AgCu2CrO4 (C2/c, No. 15) / DFT (r2SCAN) (remark: another spin order may be lower) / total magnetic moment per formula unit 1.00 μB
ThCo2Ni3 (Cmmm) / DFT (r2SCAN) / total magnetic moment per formula unit 3.43 μB
Li6MgBr6Cl2 (Imm2, No. 44) / DFT (r2SCAN) / total magnetic moment per formula unit 0.00 μB
zinc blende magnesium selenide / DFT (PBEsol) / total magnetic moment per formula unit 0.00 μB
Sr2MnV2O9 (P21, No. 4) / DFT (r2SCAN) (remark: another spin order may be lower) / total magnetic moment per formula unit 3.00 μB
Sr3Ni3SbAs2 (I41md, No. 109) / DFT (PBE) / total magnetic moment per formula unit 0.00 μB
YHf3N4 (Cmmm) / DFT (r2SCAN) / total magnetic moment per formula unit 0.00 μB
SrCo7B16O32 (C2, No. 5) / r²SCAN+U / total magnetic moment per formula unit 3.00 μB
CuAs2PtO6 (R3, No. 146) / DFT (r2SCAN) (remark: another spin order may be lower) / total magnetic moment per formula unit 1.0 μB
Sr3ZnIn8I32 (P1, No. 1) / optB86b-vdW / total magnetic moment per formula unit 0.00 μB
YAlTeO6 (P312, No. 149) / DFT (r2SCAN) / total magnetic moment per formula unit 0.00 μB
SrPdPb (P-62m, No. 189) / DFT (r2SCAN) / total magnetic moment per formula unit 0.00 μB
H12CuSiN2O6 (P-1) / PBEsol+D3 (remark: another spin order may be lower) / total magnetic moment per formula unit 1.00 μB
MgCuGaAl3O8 (R3m, No. 160) / DFT (PBEsol) (remark: another spin order may be lower) / total magnetic moment per formula unit 1.00 μB
beta-erbium dihydride (Fm-3m, No. 225) / DFT (r2SCAN) (remark: 4f moments left out) / total magnetic moment per formula unit 0.00 μB
SrNiTi2O6 (R3, No. 146) / r²SCAN+U / total magnetic moment per formula unit 0.00 μB